{"formula": "NbMnGe", "sg": "P-62m, no. 189", "xc": "r²SCAN", "electronic density of states at the Fermi level N(E_F) [per eV per atom]": 0.57}
{"formula": "La2N3", "sg": "Cmcm, no. 63", "xc": "r²SCAN", "remark": "the magnetic order is undecided", "maximum local magnetic moment [μ_B]": 0.09, "magnetization [T]": 0.07, "absolute spin polarisation at the Fermi level [%]": 38, "min(E_non-FM) − E_FM [meV per magnetic atom]": 2}
{"formula": "P63/mmc WB2(0001) on Pmc21 InGaN2(100) [wurtzite (11-20)]", "xc": "r²SCAN+rVV10 with HSE06 band edges", "remark": "this method failed a lab check: a barrier's change between two metals on one substrate", "electron Schottky barrier [eV]": -0.16, "hole Schottky barrier [eV]": 1.75}
{"formula": "Ca4MgSi2N6", "sg": "Fddd, no. 70", "xc": "r²SCAN", "3p orbital population per Si atom (occupied states)": 1.1, "Si 3p-band center vs. VBM (occupied states) [eV]": -3.97, "2p orbital population per N atom (occupied states)": 4.7, "N 2p-band center vs. VBM (occupied states) [eV]": -2.24}